DFT results

compound	space group	system	observed	functional	remark	result
ScZr3O	Pm-3m, #221	-	-	r2SCAN	-	states at the Fermi level per eV per atom of its element (Sc 3d) 1.22; states at the Fermi level per eV per atom of its element (Zr 4d) 0.99; states at the Fermi level per eV per atom of its element (O 2p) 0.071
NbTe2	P-6m2, #187	-	NbTe2 (C2/m): band gap = 0 eV (a metal, no gap)	HSE06	-	calculated band gap 0.00 eV
Ba2Pt3ZnGa4	P-4m2, #115	-	-	r2SCAN	-	resistivity times mean free path along worst axis 35.9 ×10⁻¹⁶ Ω m²
C30H24F6N8O8S2Zn	P-1, #2	-	-	r2SCAN+rVV10	-	quadrupole coupling size (S) 3.52 MHz; highest NQR line (S) 1.92 MHz
SiSn	P-6m2	at 1.5 GPa	-	SCAN0	doubtful: the cell may not be fully relaxed	calculated smallest direct gap 1.553 eV
Cs4TlCl5	I4	(110) surface, 7.6 Å film	-	PBEsol	-	surface energy 0.16 J/m2
La2RuPt3As4	P-4m2	neutral La vacancy, 30-atom cell, from the pure elements	-	rev-vdW-DF2	doubtful: it includes the strain energy of another functional's geometry	defect formation energy 4.45 eV
Nb3Co3N	Fd-3m, #227	-	-	r2SCAN	-	energy of formation -0.47 eV/atom